First-principles data

With rev-vdW-DF2, we obtain for Rh<sub>2</sub>BaO<sub>6</sub> (P-31m) a unit cell volume (9 atoms) of 131.8 Å³. With r2SCAN meta-GGA, we obtain for GaMnCa (P4/nmm) a unit cell volume of 135.3 Å³ and a number of formula units Z of 2. With r2SCAN meta-GGA, we obtain for cobalt antimony sulfide (P2<sub>1</sub>3) a unit cell volume of 198.4 Å³ and a number of formula units Z of 4. With DFT (PBE), we obtain for HfZrO4 (P-4m2) a unit cell volume of 68.31 Å³ and a number of atoms in the cell of 6. With r2SCAN meta-GGA, we obtain for β-CuAgPO<sub>4</sub> a unit cell volume of 675.9 Å³, a number of atoms in the cell of 56 and a volume per atom of 12.07 Å³. Calculations on rock-salt zinc oxide (Fm-3m) with rigid-ion Morse (force field) yield a unit cell volume of 72.43 Å³, a number of formula units Z of 4 and a volume per atom of 9.053 Å³. Calculations on BiLuBa<sub>2</sub>O<sub>6</sub> (Fm-3m) with DFT (PBEsol) yield a unit cell volume of 616.4 Å³ and a number of formula units Z of 4. With r2SCANh, we obtain for In<sub>6</sub>ScBi<sub>17</sub>O<sub>36</sub> (P1) a unit cell volume of 971.4 Å³ and a number of atoms in the cell of 60. With AM05, we obtain for TaPt2 (Cmcm) a unit cell volume of 188.9 Å³ and a number of formula units Z of 4. Calculations on Ca2N (P63/mmc) with r2SCAN+rVV10 yield a unit cell volume (Z = 2) of 144.1 Å³ and a volume per atom of 24.02 Å³. With r2SCAN+D3(BJ), we obtain for WLu<sub>6</sub>O<sub>12</sub> (R-3) a unit cell volume (hexagonal axes, 57 atoms) of 721.7 Å³ and a volume per atom of 12.66 Å³. With r2SCAN meta-GGA, we obtain for Al<sub>2</sub>Mn<sub>5</sub>Nb<sub>3</sub> (I4/m) a unit cell volume of 606.0 Å³, a number of atoms in the cell of 40 and a volume per atom of 15.15 Å³.